Computed values

orthorhombic NiSn₄ [Fmmm, orthorhombic]
functional: SOGGA11
cell volume: 491.7 Å³
number of atoms in the cell: 20
volume per atom: 24.58 Å³

C10H12N2 [Cc]
functional: r2SCAN+rVV10
unit cell volume: 813.1 Å³
number of formula units Z: 4

Sr2MgNi4Sn3 [P-4m2]
functional: DFT (r2SCAN)
volume of the conventional unit cell (Z = 1): 205.9 Å³
volume per atom: 20.59 Å³

rhombohedral Pb₂Hg₂STe₃ [R3m, rhombohedral]
functional: optB88-vdW
unit cell volume (hexagonal axes, 24 atoms): 943.9 Å³